DFT results

formula & space group & system & functional & first bright exciton energy with spin-orbit correction [eV] \\
\hline
CaMg(O2)2 & P21/c & gap: G0W0 & derived from HSE06, and from the Bethe-Salpeter equation (on r2SCAN's bands, from G0W0's gap), with any spin-orbit correction & 6.26 \\